r2SCAN meta-GGA run on Cd₂GeP₄(101) surface (space group Pnma), top layer 2 Cd, then P finished: outward relaxation of surface Cd atoms relative to the slab center = -0.97 Å
r2SCAN meta-GGA run on chalcopyrite magnesium germanium arsenide(001) surface, top layer half a plane of As, then MgGe finished: outward relaxation of surface As atoms relative to the slab center = 0.13 Å
r2SCAN meta-GGA run on CuAl (space group Pnma), (001) surface, ending in CuAl over CuAl finished: outward relaxation of surface Cu atoms relative to the slab center = -0.16 Å, outward relaxation of surface Al atoms relative to the slab center = -0.26 Å
r2SCAN meta-GGA run on intermetallic CrMnIr₂(111) surface (space group P4/mmm), top layer CrMnIr₂, then CrMnIr₂ finished: outward relaxation of surface Mn atoms relative to the slab center = 0.02 Å, outward relaxation of surface Cr atoms relative to the slab center = 0.03 Å, outward relaxation of surface Ir atoms relative to the slab center = -0.08 Å
r2SCAN meta-GGA run on V₃SiC(100) surface (space group Pnma), top layer V (out of VC), then V, C (out of VC) and Si finished: outward relaxation of surface V atoms relative to the slab center = 0.16 Å
r2SCAN meta-GGA run on gamma′-tetranickel nitride(110) surface, top layer half a plane of Ni, then Ni₂N finished: outward relaxation of surface Ni atoms relative to the slab center = -0.19 Å
r2SCAN meta-GGA run on Ba₅ZrN₄F₂(100) surface (space group Amm2), top layer half a plane of BaF₂, then Ba₂N finished: outward relaxation of surface F atoms relative to the slab center = -0.22 Å, outward relaxation of surface Ba atoms relative to the slab center = 0.00 Å
r2SCAN meta-GGA run on BaC8 (space group Fddd), (001) surface, ending in half a plane of Ba over 8 C finished: outward relaxation of surface Ba atoms relative to the slab center = -0.10 Å
r2SCAN meta-GGA run on intermetallic Tm₂Au₂In(100) surface (space group P4/mbm), top layer half a plane of In, then Au finished: outward relaxation of surface In atoms relative to the slab center = -0.20 Å
r2SCAN meta-GGA run on intermetallic Ba₂Pd₅In₄(111) surface (space group Fmmm), top layer half a plane of Pd, then Ba finished: outward relaxation of surface Pd atoms relative to the slab center = -0.37 Å
r2SCAN meta-GGA run on neodymium(III) perchlorate(101̄1) surface (space group P6₃/m), top layer O (out of 4 O), then O (out of ClO), O (out of ClO), Cl (out of ClO), O, Cl (out of ClO), 3 O (out of 4 O) and O finished: outward relaxation of surface O atoms relative to the slab center = 0.04 Å
r2SCAN meta-GGA run on CuCr2O6 (space group P-1), (01-1) surface, ending in O over Cr finished: outward relaxation of surface O atoms relative to the slab center = -0.07 Å
r2SCAN meta-GGA run on titanium nitride Ti₄N₃ (space group Cmmm), (201) surface, top layer Ti₄N₃, then Ti₄N₃ finished: outward relaxation of surface Ti atoms relative to the slab center = -0.09 Å, outward relaxation of surface N atoms relative to the slab center = 0.09 Å
r2SCAN meta-GGA run on intermetallic La₉Ru₄In₅(001) surface (space group I4/mmm), top layer 4 La, then LaRu₄In₅ finished: outward relaxation of surface La atoms relative to the slab center = -0.21 Å
r2SCAN+rVV10 run on intermetallic Ba₂Pt(0001) surface (space group R3̄m), top layer Ba, then Pt finished: outward relaxation of surface Ba atoms relative to the slab center = 0.03 Å
r2SCAN meta-GGA run on Ba2EuReO6 (space group Fm-3m), (110) surface, ending in 2 O over Ba2EuReO2 finished: outward relaxation of surface O atoms relative to the slab center = -0.30 Å
r2SCAN meta-GGA run on intermetallic Ti₂CrPt(101) surface (space group P4/mmm), top layer half a plane of Cr, then Ti finished: outward relaxation of surface Cr atoms relative to the slab center = -0.04 Å
r2SCAN meta-GGA run on RhPS (space group Pca21), (010) surface, ending in S over Rh finished: outward relaxation of surface S atoms relative to the slab center = 0.04 Å
r2SCAN meta-GGA run on manganese iridium telluride MnIr₂Te₆ (space group C2/m), (100) surface, top layer Te, then Ir finished: outward relaxation of surface Te atoms relative to the slab center = -0.12 Å
r2SCAN meta-GGA run on YScAl2 (space group P4/mmm), (102) surface, ending in Al over YSc finished: outward relaxation of surface Al atoms relative to the slab center = -0.12 Å
r2SCAN meta-GGA run on ordered Cd₀.₅Zn₀.₅S(001) surface (space group P4̄m2), top layer half a plane of Cd, then S finished: outward relaxation of surface Cd atoms relative to the slab center = -1.14 Å
r2SCAN+rVV10 run on AuSnAs (space group C2), (001) surface, ending in Sn over Au finished: outward relaxation of surface Sn atoms relative to the slab center = -0.32 Å
r2SCAN meta-GGA run on Lu2In (space group P63/mmc), (10-10) surface, ending in LuIn over 2 Lu finished: outward relaxation of surface Lu atoms relative to the slab center = 0.01 Å, outward relaxation of surface In atoms relative to the slab center = -0.08 Å
r2SCAN meta-GGA run on intermetallic CoNi₂(013) surface (space group Immm), top layer CoNi₂, then CoNi₂ finished: outward relaxation of surface Ni atoms relative to the slab center = -0.02 Å, outward relaxation of surface Co atoms relative to the slab center = -0.07 Å